| Crystal | Space group | Method | Result |
|---|---|---|---|
| KAsHf2O6 | Amm2, #38 | DFT-r2SCAN | conventional cell volume (20 atoms) 275.0 Å³; volume per atom 13.75 Å³ |
| ThSCl | Pmmn | DFT-r2SCAN | conventional cell volume 177.7 Å³; number of formula units Z 2 |
| cubic AlP | - | optB88-vdW | conventional cell volume 166.4 Å³; number of atoms in the cell 8 |
| Sr-Ag compound Sr3Ag | P4/mmm, #123 | DFT-r2SCAN | conventional cell volume 168.2 Å³; number of formula units Z 1; volume per atom 42.06 Å³ |